Crystal & Space group & Theory & Result \\
\hline
NpRb2O2Br4 & C2/m & DFT-HSE06 & sizes of the largest moments within atomic spheres (Np) 0.82 μB \\
Zr3TiN4 & Pm-3m & DFT-HSE06 & sizes of the largest moments within atomic spheres (Ti) 0.67 μB \\
Mg3KRb4F12 & Im-3m & DFT-HSE06 & sizes of the largest moments within atomic spheres (F) 0.10 μB \\
Fe2OF3 & Imma & DFT-HSE06 & sizes of the largest moments within atomic spheres (Fe) 4.00 μB; sizes of the largest moments within atomic spheres (O) 0.21 μB \\
MoNb2Te2Se4 & R3m & DFT-HSE06 & sizes of the largest moments within atomic spheres (Nb) 0.61 μB \\
PbMo3B4O12 & C2 & DFT-HSE06 & sizes of the largest moments within atomic spheres (Mo) 1.69 μB \\
Ni3O5B & Pbam & DFT-HSE06 & sizes of the largest moments within atomic spheres (Ni) 1.73 μB; sizes of the largest moments within atomic spheres (O) 0.14 μB \\
UNaRb2Br6 & P2_1/c & DFT-HSE06 & sizes of the largest moments within atomic spheres (U) 2.78 μB \\
Tl3Mn2CrF9 & C2/m & DFT-HSE06 & sizes of the largest moments within atomic spheres (Mn) 4.23 μB; sizes of the largest moments within atomic spheres (Cr) 3.16 μB \\
GaCoYbO4 & R3m & DFT-HSE06 & sizes of the largest moments within atomic spheres (Co) 2.53 μB; sizes of the largest moments within atomic spheres (Yb) 0.97 μB \\
CaMn(CO3)2 & R-3 & DFT-HSE06 & sizes of the largest moments within atomic spheres (Mn) 4.31 μB \\
AgYbBaS3 & C2/m & DFT-HSE06 & sizes of the largest moments within atomic spheres (Yb) 0.96 μB \\